DFT results

PBEsol gives silica (Cc, No. 9) a cell volume (Z = 8) of 371.7 Å³. r2SCAN predicts that Hf₃NbCN₃ (Pmm2, No. 25) has a cell volume of 92.80 Å³ and a number of atoms in the cell of 8. MS-PBEl gives InGaSb2 (R3m) a cell volume (hexagonal axes, 24 atoms) of 778.7 Å³ and a volume per atom of 32.45 Å³. SOGGA predicts that ScHfAl (P4/nmm, No. 129) has a cell volume (6 atoms) of 127.7 Å³ and a volume per atom of 21.28 Å³. PBEsol predicts that MoPb₃O₈ (Immm, No. 71) has a cell volume (24 atoms) of 338.9 Å³ and a volume per atom of 14.12 Å³. r²SCAN+D3(BJ) predicts that Nb4S5Se3 (P3m1) has a cell volume of 245.8 Å³ and a number of atoms in the cell of 12. Stillinger-Weber (force field) gives Zn₆SeTe₅ (Pmm2, No. 25) a cell volume of 328.7 Å³, a number of formula units Z of 1 and a volume per atom of 27.39 Å³. r2SCAN predicts that LiNd₂RuO₆ (P2₁/c, No. 14) has a cell volume of 240.0 Å³, a number of atoms in the cell of 20 and a volume per atom of 12.00 Å³. r2SCAN predicts that Pt₃Ge (Cmcm, No. 63) has a cell volume of 260.2 Å³ and a number of formula units Z of 4. PBEsol predicts that CoSeS (P2₁3, No. 198) has a cell volume (12 atoms) of 171.6 Å³. PBEsol predicts that MoCo₂NiSi₅ (Cm, No. 8) has a cell volume of 236.4 Å³, a number of formula units Z of 2 and a volume per atom of 13.13 Å³. HSE06+D3(BJ) gives AuGaF₅ (P4/n, No. 85) a cell volume of 211.0 Å³ and a number of formula units Z of 2. LDA predicts that iron selenide (P6₃mc, No. 186) has a cell volume (4 atoms) of 61.10 Å³ and a volume per atom of 15.28 Å³. r²SCAN+rVV10 predicts that Cs₃Zr₄Se₈ (Pm, No. 6) has a cell volume of 439.8 Å³ and a number of formula units Z of 1. PET-OMat-S (machine-learned potential) gives VTaO4 (Cmmm) a cell volume of 138.4 Å³ and a number of formula units Z of 2. r2SCAN gives Fe₈Co (I4/mmm, No. 139) a cell volume of 208.6 Å³, a number of formula units Z of 2 and a volume per atom of 11.59 Å³. r2SCAN gives MgHgS₂ (Cm, No. 8) a cell volume of 177.4 Å³, a number of atoms in the cell of 8 and a volume per atom of 22.18 Å³. PBE gives rutile iridium oxide a cell volume of 65.22 Å³ and a number of formula units Z of 2. PBEsol predicts that Sc5SiSeS4 (C2/m) has a cell volume of 427.8 Å³ and a number of atoms in the cell of 22. r2SCAN gives sodium tetrafluoroborate (I4̄, No. 82) a cell volume (Z = 2) of 261.8 Å³. r2SCAN gives Ga₄Se₃S (P3m1, No. 156) a cell volume of 199.2 Å³ and a number of formula units Z of 1. SCAN gives LiY3S3Se2 (P-62m) a cell volume of 309.7 Å³, a number of atoms in the cell of 9 and a volume per atom of 34.42 Å³. r2SCAN predicts that In₃Ga₂BSb₆ (P3m1, No. 156) has a cell volume of 363.3 Å³ and a number of formula units Z of 1. r2SCAN predicts that Ca₄Pd₃Zn (Pmm2, No. 25) has a cell volume (8 atoms) of 193.8 Å³.